Simulation summary

* CrPd15Sb4 (P4/mmm): DFT (r2SCAN) absolute local spin moment on Cr including SOC 3.60 μB
* RbPaSe2 (R-3m): r2SCAN+rVV10 absolute local spin moment on Pa including SOC 1.26 μB
* VPd6Au3 (P21/m): DFT (r2SCAN) absolute local spin moment on V including SOC 1.45 μB, total spin mag. moment incl. SO coupling 1.63 μB per formula unit
* AlAmTaO5 (C2/c): DFT (r2SCAN) absolute local spin moment on Am including SOC 5.87 μB
* PdPtBr6 (P-31m): r2SCAN+rVV10 absolute local spin moment on Pd including SOC 1.05 μB
* TaMnFeCo (F-43m): DFT (r2SCAN) absolute local spin moment on Ta including SOC 0.34 μB, absolute local spin moment on Mn including SOC 3.31 μB, absolute local spin moment on Fe including SOC 1.38 μB, absolute local spin moment on Co including SOC 1.21 μB, total spin mag. moment incl. SO coupling 5.10 μB per formula unit
* Rb3NaPu2O9 (P-3m1): DFT (r2SCAN) absolute local spin moment on Pu including SOC 1.11 μB
* Tl3Mn2ScTe6 (C2/m): r2SCAN+rVV10 absolute local spin moment on Mn including SOC 4.23 μB, total spin mag. moment incl. SO coupling 8.36 μB per formula unit
* HfZrFeCu (F-43m): DFT (r2SCAN) absolute local spin moment on Hf including SOC 0.31 μB, absolute local spin moment on Zr including SOC 0.35 μB, absolute local spin moment on Fe including SOC 1.66 μB, total spin mag. moment incl. SO coupling 0.34 μB per formula unit
* Ce3ThPu2N6 (C2/m): DFT (r2SCAN) absolute local spin moment on Ce including SOC 0.54 μB, absolute local spin moment on Pu including SOC 4.05 μB
* NaNpI4 (C2/m): r2SCAN+rVV10 absolute local spin moment on Np including SOC 3.70 μB, total spin mag. moment incl. SO coupling 3.89 μB per formula unit
* Sr2FeCuSn4 (Amm2): DFT (r2SCAN) absolute local spin moment on Fe including SOC 2.77 μB
* Rb2NaUBr6 (P21/c): r2SCAN+U absolute local spin moment on U including SOC 2.68 μB, total spin mag. moment incl. SO coupling 2.90 μB per formula unit
* Tl3GdBr6 (P21/c): r2SCAN+rVV10 absolute local spin moment on Gd including SOC 6.94 μB, total spin mag. moment incl. SO coupling 6.98 μB per formula unit
* Tl3Ce2YS6 (C2/m): r2SCAN+rVV10 absolute local spin moment on Ce including SOC 0.98 μB, total spin mag. moment incl. SO coupling 1.98 μB per formula unit
* MnPdAu2 (P4/mmm): DFT (r2SCAN) absolute local spin moment on Mn including SOC 4.21 μB, total spin mag. moment incl. SO coupling 4.42 μB per formula unit
* NaAg2AcF8 (I422): DFT (r2SCAN) absolute local spin moment on Ag including SOC 0.58 μB
* uranium tetraaluminide (UAl4) (Imma): DFT (r2SCAN) absolute local spin moment on U including SOC 2.20 μB
* Cs2RbWF6 (Fm-3m): r2SCAN+U absolute local spin moment on W including SOC 1.48 μB, total spin mag. moment incl. SO coupling 2.96 μB per formula unit
* FrYbCdTe3 (Cmcm): r2SCAN+rVV10 absolute local spin moment on Yb including SOC 0.41 μB
* Ti3CrPt12 (P4/mmm): DFT (r2SCAN) absolute local spin moment on Cr including SOC 3.40 μB, total spin mag. moment incl. SO coupling 3.55 μB per formula unit
* Hf2NbFe8Al (R3m): DFT (r2SCAN) absolute local spin moment on Hf including SOC 0.51 μB, absolute local spin moment on Nb including SOC 0.85 μB, total spin mag. moment incl. SO coupling 14.95 μB per formula unit
* Ac4CoBr5 (Immm): r2SCAN+rVV10 absolute local spin moment on Co including SOC 1.06 μB
* MgPtIrO6 (P-31c): DFT (r2SCAN) absolute local spin moment on Ir including SOC 0.91 μB, absolute local spin moment on O including SOC 0.16 μB
* RbV2WO8 (C2/m): r2SCAN+U absolute local spin moment on V including SOC 0.17 μB, absolute local spin moment on W including SOC 0.34 μB
* NiTcI6 (P-31m): r2SCAN+U+rVV10 absolute local spin moment on Ni including SOC 1.46 μB, absolute local spin moment on Tc including SOC 2.24 μB
* PaTiI6 (P-31m): r2SCAN+U+rVV10 absolute local spin moment on Pa including SOC 1.03 μB, absolute local spin moment on Ti including SOC 1.60 μB
* Ag2Pu2O7 (C2/m): r2SCAN+U absolute local spin moment on O including SOC 0.09 μB
* TlCdVCl6 (C2/c): r2SCAN+U+rVV10 absolute local spin moment on V including SOC 1.75 μB
* Rb3Bi3USe8 (R-3m): r2SCAN+rVV10 absolute local spin moment on U including SOC 1.83 μB
* Tl2PbTcBr8 (P2/m): r2SCAN+rVV10 absolute local spin moment on Tc including SOC 2.09 μB
* FrGdMnSe3 (Cmcm): r2SCAN+rVV10 absolute local spin moment on Gd including SOC 6.96 μB, absolute local spin moment on Mn including SOC 4.14 μB